Calculated properties

According to PET-OMat-S (machine-learned potential), Cd3HgS4 (space group P-43m) has a cell volume V of 210.8 Å³, a number of atoms in the cell of 8 and a volume per atom of 26.35 Å³.